DFT results

Within r²SCAN, La5 Ru1 (C2/m, no. 12) is found to have an elastic constant (C44) of 8.2 GPa, an elastic constant (C55) of 17.9 GPa, an elastic constant (C66) of 17.2 GPa, an elastic constant (C15) of -2.9 GPa, an elastic constant (C25) of -7.1 GPa and an elastic constant (C35) of 5.4 GPa.

Nb8 Ru1 (I4/mmm, no. 139) was studied in r²SCAN, where its elastic constant (C11) equals 294 GPa, its elastic constant (C12) equals 133 GPa, its elastic constant (C13) equals 149 GPa, its elastic constant (C33) equals 282 GPa, its elastic constant (C44) equals 36.5 GPa and its elastic constant (C66) equals 35.5 GPa.